In the lab, unstrained WO3 (P21/c) shows an electron mass of 0.9 m_e (298 K, approximate value). Within GGA-PBEsol, WO<sub>3</sub> (space group P-42<sub>1</sub>m, tetragonal) (-1.6% uniaxial strain along [001]) (remark: doubtful) is found to have a mean electron effective mass of 0.37 electron masses.

ordered PbS<sub>0.5</sub>Se<sub>0.5</sub> (space group C2/m, monoclinic) (-2% biaxial strain in the (001) plane) was studied in PET-OMAD-S (machine-learned potential), where its energy relative to the unstrained cell equals 5.382 meV/atom and its mean in-plane stress, positive in tension equals -1.637 GPa.